DFT results

Q: What does DD-RSH-CAM with spin-orbit coupling give for AlSnF5 [Immm, no. 71]?
A: The computed excess of the least direct gap over the band gap by DD-RSH-CAM is 0.40 eV.

Task: estimate the DD-RSH-CAM with spin-orbit coupling result for defect chalcopyrite ZnGa2Te4 [I-4, no. 82].
Answer: computed excess of the least direct gap over the band gap by DD-RSH-CAM 0.09 eV